Computed values

Formula  Symmetry  measured  Method  r2SCAN isobaric heat capacity at 300 K [J/(mol K)]
rock-salt BaO  Fm-3m  heat capacity 47.78 J/(mol K)  r²SCAN, quasi-harmonic to first order, at constant pressure, with the electrons' part, if any  48.2
BaAu4Cd2  I4/mmm, tetragonal  -  r²SCAN, quasi-harmonic to first order, at constant pressure, with the electrons' part, if any  186.2
SrCaTl6  P4/mmm, tetragonal  -  r²SCAN, quasi-harmonic to first order, at constant pressure, with the electrons' part, if any  216.0
skutterudite LaOs4P12  -  -  r²SCAN, quasi-harmonic to first order, at constant pressure, with the electrons' part, if any  367
VCoB3  Cmcm, orthorhombic  -  r²SCAN, quasi-harmonic to first order, at constant pressure, with the electrons' part, if any  82.0
YZn4Al4P8  P-3m1, trigonal  -  r²SCAN, quasi-harmonic to first order, at constant pressure, with the electrons' part, if any  372
HfTiRe2  Fm-3m  -  r²SCAN, quasi-harmonic to first order, at constant pressure  97.2
Fe5Co4Si3  P3m1, trigonal  -  r²SCAN, quasi-harmonic to first order, at constant pressure, with the electrons' part, if any  269
ThFe4P12  Im-3  -  r²SCAN, quasi-harmonic to first order, at constant pressure, with the electrons' part, if any  352
Cu2Al2Si3P7  C2  -  r²SCAN, quasi-harmonic to first order, at constant pressure, with the electrons' part, if any  294
YRhB4  Cmmm, orthorhombic  -  r²SCAN, quasi-harmonic to first order, at constant pressure, with the electrons' part, if any  103.8
LuRhC2  Amm2  -  r²SCAN, quasi-harmonic to first order, at constant pressure, with the electrons' part, if any  78.8